Computed values

tetragonal LuFeSi (lutetium iron silicide) (#129) / MACE-MPA-0 (machine-learned potential) / volume of the conventional unit cell 101.6 Å³ / number of formula units Z 2
rhombohedral CuSnO3 (copper tin oxide) (#148) / SevenNet-0 (machine-learned potential) / volume of the conventional unit cell (hexagonal axes) 349.6 Å³ / number of atoms in the cell 30
orthorhombic CdSnSb2 (cadmium tin antimonide) (#43) / PET-OMat-S (machine-learned potential) / volume of the conventional unit cell (Z = 8) 1162 Å³ / volume per atom 36.31 Å³
triclinic CaPbCl2I2 (#2) / rVV10 / volume of the conventional unit cell (Z = 2) 429.7 Å³
Cr2FeCoAl8 (I4/mmm) / AM05 (remark: not the ground state) / volume of the conventional unit cell (Z = 2) 315.5 Å³
SrNiPdAlSi (Pma2) / MACE-MPA-0 (machine-learned potential) / volume of the conventional unit cell (20 atoms) 366.6 Å³
trigonal LiMg2CoFeS5 (#156) / DFT-r2SCAN / volume of the conventional unit cell (Z = 1) 181.4 Å³
monoclinic Sr2Mg2ZnGa3Si4 (#8) / DFT-HSE06 / volume of the conventional unit cell (Z = 2) 494.9 Å³